DFT results

r²SCAN+rVV10 run on CoGe2(201) (Cmce) deposited on MoS2(0001) (R3m) finished: smallest cross-interface atomic separation = 2.20 Å, interfacial dipole = 0.00 eV
r²SCAN run on Ca5AuGa4 (P4/mmm) finished: spectral position of the reflectivity minimum = 460 nm, minimum reflectance of the dip = 47 %
r²SCAN run on RhCr2Ag2S6 (C2/m, monoclinic) finished: bulk modulus K = 58 GPa
r²SCAN run on Y10Si3Sb3 (P-62m) finished: density of states at the Fermi level = 0.62 per eV per atom
r²SCAN run on SnNi2Sc6 (Immm, orthorhombic) finished: density of states at the Fermi level = 0.52 per eV per atom
rVV10 run on α-Sb5O7I finished: enthalpy of formation = -1.3 eV atom⁻¹
r²SCAN run on In5AgY3 (P-62m, hexagonal) finished: density of states at the Fermi level = 0.45 per eV per atom
PBEsol run on Ni4Pd4Fe (C2/m, monoclinic) finished: longitudinal sound speed in the polycrystalline material = 5.509 km s⁻¹, vt (polycrystal) = 2.816 km s⁻¹, Debye temperature (elastic) = 404.6 K
r²SCAN run on Zn2MgS3 (Cmc21, orthorhombic) (remark: signs depend on the cell's orientation) finished: linear electrooptic coefficient r33 (ionic term) = 0.00 pm/V, linear electrooptic coefficient r42 (ionic term) = -0.13 pm/V, linear electrooptic coefficient r23 (ionic term) = -0.07 pm/V, linear electrooptic coefficient r51 (ionic term) = -0.05 pm/V, linear electrooptic coefficient r13 (ionic term) = -0.04 pm/V
r²SCAN run on PtYSiGe (C2/m, monoclinic), superlattice, 2/2 stacking finished: electronic DOS in a window of about ±0.4 eV centered on the Fermi energy = 0.293 states/eV per atom
r²SCAN run on YTlTe2O8 (C2/c, monoclinic) finished: mean Bader basin volume V_Bader of Tl = 24.9 Å3, mean Bader basin volume V_Bader of Y = 12.4 Å3, mean Bader basin volume V_Bader of Te = 8.8 Å3, mean Bader basin volume V_Bader of O = 13.1 Å3
r²SCAN+rVV10 run on C20H12Br5I (P-1, triclinic) finished: E_above_hull = 193 meV/atom, atomization energy per atom = 4.96 eV atom⁻¹, crystal density = 2.46 g/cm^3, E_form (SOC) = 0.065 eV atom⁻¹